Computed values

Be2C (Fm-3m); DFT-LDA; unit cell volume (12 atoms) 77.76 Å³
MgSnN2 (Pna21); HSE06 hybrid DFT; cell volume V (Z = 4) 221.2 Å³
La2Pt3In3 (Amm2); DFT (PBEsol); volume of the conventional unit cell 359.0 Å³; number of formula units Z 2; volume per atom 22.44 Å³
Mg16Ge16Sb31N (P2); HSEsol; volume of the conventional unit cell (64 atoms) 1898 Å³
ZrSn2S6 (R-3); SCAN+rVV10; unit cell volume (hexagonal axes) 629.2 Å³; number of formula units Z 3; volume per atom 23.30 Å³
Ti2RuCu2 (I4/mmm); r2SCAN meta-GGA; conventional cell volume 136.2 Å³; number of atoms in the cell 10
Nb4CS3 (P3m1); r2SCAN meta-GGA; unit cell volume 236.7 Å³; number of formula units Z 2
Ca2PbMgBr8 (P2/m); r2SCAN+rVV10; cell volume 377.0 Å³; number of formula units Z 1
TaMn4GaAl2 (I4/mmm); r2SCAN meta-GGA; volume of the conventional unit cell (16 atoms) 233.4 Å³
Hg2STe (I-42d); r2SCAN meta-GGA; volume of the unit cell 487.0 Å³; number of formula units Z 4
Ba2TiSnO6 (Fm-3m); WC; cell volume 537.8 Å³; number of formula units Z 4; volume per atom 13.45 Å³
KRa2Nb3O10 (Cmc21); HSE06 hybrid DFT; conventional cell volume (Z = 4) 1011 Å³
In3GaP4 (I-42m); r2SCAN meta-GGA; unit cell volume 388.2 Å³; number of atoms in the cell 16
Sn5Si3 (P3m1); DFT (PBEsol); cell volume V 228.3 Å³; number of formula units Z 1; volume per atom 28.54 Å³
HfGe3 (I4/mmm); r2SCAN meta-GGA; conventional cell volume (8 atoms) 144.6 Å³
Cd2Hg2SeTe3 (P3m1); vdW-DF3-opt1; conventional cell volume 264.3 Å³; number of atoms in the cell 8
Sn5C2Ge3 (Cm); PET-OMat-S (machine-learned potential); unit cell volume 474.3 Å³; number of formula units Z 2
WSnMo2S8 (P-6m2); rev-vdW-DF2; unit cell volume (12 atoms) 227.3 Å³; volume per atom 18.94 Å³
Ta5Nb3N6 (C2/m); PET-OMat-S (machine-learned potential); unit cell volume 337.8 Å³; number of atoms in the cell 28
MgGeSe3 (P21/m); r2SCAN+rVV10; unit cell volume 259.8 Å³; number of atoms in the cell 10
CsBrCl2 (R-3m); HSE06 hybrid DFT; unit cell volume (hexagonal axes) 424.7 Å³; number of atoms in the cell 12
Sr2FeP3 (P21/c); DFT (PBE); conventional cell volume 538.8 Å³; number of atoms in the cell 24; volume per atom 22.45 Å³
Sr2CaN (Immm); r2SCAN+rVV10; conventional cell volume (8 atoms) 257.8 Å³
LiCrP2O7 (C2); r2SCAN+U; unit cell volume (Z = 2) 226.6 Å³; volume per atom 10.30 Å³
Ti12ZnAl3 (P4/mmm); r2SCAN meta-GGA; volume of the unit cell 263.7 Å³; number of atoms in the cell 16
Ra2SrCaBr8 (C2/m); MS-PBEl; volume of the unit cell 911.7 Å³; number of formula units Z 2
MoCu2 (R-3m); PET-MAD-S 1.6 (machine-learned potential); conventional cell volume (hexagonal axes, 9 atoms) 118.0 Å³
Ba2PtZnSb2 (Amm2); DFT (PBEsol); volume of the unit cell 353.8 Å³; number of formula units Z 2
CoMo6Se8 (R-3); r2SCAN meta-GGA; cell volume V (hexagonal axes) 907.2 Å³; number of atoms in the cell 45
TiVC (I-4m2); r2SCAN meta-GGA; cell volume 146.6 Å³; number of atoms in the cell 12
LiTi16Ta5C14O9 (P31m); r2SCAN meta-GGA; cell volume 494.6 Å³; number of atoms in the cell 45
MnFe4Si3 (Im-3m); r2SCAN meta-GGA; unit cell volume 166.1 Å³; number of atoms in the cell 16